Computed values

Formula  Symmetry  System  Theory  Remark  Result
Pt2Pd4Ge3  Amm2  -  BEEF-vdW  -  formation energy -0.48 eV atom⁻¹
Pu3FeBa4O12  P-1  -  r2SCAN+U  -  convex hull distance ΔE_hull 46 meV per atom; mass density 7.96 g/cm^3; formation energy E_f calculated with spin–orbit coupling (SOC) -3.163 eV atom⁻¹
Sc2O2ClBr  Pmm2  two-dimensional structure, 1 layer  r2SCAN+D3(BJ)  -  formation energy -3.22 eV atom⁻¹
PrSbTe  P4/nmm  (001) slab, top layer Te, then Pr  r2SCAN+rVV10  -  work function Φ 5.60 eV
Cu2SrP4  I4/mmm  -  r²SCAN  -  interband contribution to ε2 at 0.5 eV 23; interband contribution to ε2 at 0.75 eV 17; interband contribution to ε2 at 1 eV 14; interband contribution to ε2 at 1.25 eV 12; interband contribution to ε2 at 1.5 eV 10; interband contribution to ε2 at 2 eV 6.7
RbCaFe2I8  P1  -  r2SCAN+U+rVV10  -  convex hull distance ΔE_hull 79 meV per atom; mass density 4.23 g/cm^3; formation energy E_f calculated with spin–orbit coupling (SOC) -0.884 eV atom⁻¹
RbGaO2  Pbca  -  r2SCAN+rVV10  -  mean atomic volume 16.0 A^3/atom
β-RuP4  -  carbon substituting for phosphorus (C_{P}), site 2i at 0.27 0.43 0.45  r2SCAN with HSE06 band edges  further charges may be stable  spectral width of the emission at T = 300 K (e⁻ capture, initial q = 0) 0.33 eV
AlCuPd2Mg2Y3  Amm2  -  r²SCAN  -  number of electrons in occupied 3p states per Al atom 2.7; normalized first moment of the occupied Al 3p projected density of states about EF -2.43 eV
ThCuRbTe3  Cmcm  -  r2SCAN+rVV10  -  magnitude of CQ(Cu) 1.46 MHz; highest nuclear quadrupole resonance frequency of copper 0.754 MHz; electric field gradient (EFG) Vzz at thorium nuclei -3.19 ×10²¹ V/m²; asymmetry parameter of the electric field gradient at Th 0.73; magnitude of CQ(Th) 240 MHz; highest nuclear quadrupole resonance frequency of thorium 66.3 MHz
Sr2HfO4  P42/ncm  -  r²SCAN  -  energy offset between the first and second valence bands 0.00 eV
AgNaCl6  R-3  -  PBEsol  -  minimum optical phonon frequency ω_min at the Γ point (imaginary modes negative) 41.45 1/cm
Pt5NiCr2  I4/mmm  -  PET-OMat-S (machine-learned potential)  -  elastic stiffness constant C44 127.0 GPa; Voigt-Reuss-Hill Poisson ratio ν_VRH 0.275; isotropic aggregate VP 4.451 km s⁻¹; transverse acoustic velocity vT in polycrystalline form 2.478 km s⁻¹; Debye temperature ΘD from the average sound velocity 338.0 K
ZrY2LaN4  P2/m  -  r²SCAN  -  B0 177 GPa
Rh53Gd25  R3  -  r²SCAN  -  site magnetic moment (max.) 7.11 Bohr magnetons; magnetization 1.47 T; Fermi-level spin polarization magnitude 8 %
amorphous hafnium zirconium titanium strontium oxide (Zr/(Hf+Zr+Ti+Sr) = 0.19, Ti/(Hf+Zr+Ti+Sr) = 0.07, Sr/(Hf+Zr+Ti+Sr) = 0.06)  -  -  r2SCAN with HSE06's shift  a learned potential made the glass  calculated Tauc-plot optical bandgap 4.686 eV; n (λ = 633 nm) 2.126
Cd6ZnS7HCl  Pm  -  r2SCAN+rVV10  -  mean atomic volume 23.5 A^3/atom
Zn2Ga3InO8  R-3m  -  PBEsol  -  mean atomic volume 10.9 A^3/atom
MnSrBaS3  Pnma  -  r2SCAN+rVV10 and HSE06  -  vibrational frequency with the highest IR intensity 176 1/cm; infrared intensity IIR of the strongest IR-active phonon 359 km/mol; total integrated IR intensity 1923 km/mol; maximum polar-mode LO frequency ωLO 346 1/cm
HgCu2SiS4  Pmn21  -  r2SCAN shifted to the HSE06 gap  -  calculated absorption onset relative to the band gap 0.10 eV; E_onset (direct absorption, α = 10/μm) 2.78 eV; α at 589 nm (direct transitions only) 3.8 per μm; ideal solar conversion efficiency of a 0.5 micron thick PV cell without phonon-assisted absorption 26.6 %
MgO(100)/KAs(001) heterointerface  -  -  r2SCAN+rVV10 with HSE06 band edges  -  valence-band edge of the film above that of the substrate -3.25 eV; conduction-band edge of the film above that of the substrate 2.10 eV
CsGaSbH  P3m1  -  LDA  doubtful: the k-mesh, or the interpolation on it, may be too coarse  mean high-frequency relative permittivity 11.03
Co2La5B6  R-3m  -  r²SCAN  -  interband contribution to ε2 at 3 eV 17; interband contribution to ε2 at 5 eV 7.5
CdCu2GeTe4  I-42m  -  r2SCAN+rVV10  -  DOS(EF) (with SOC) 0.007 per eV per atom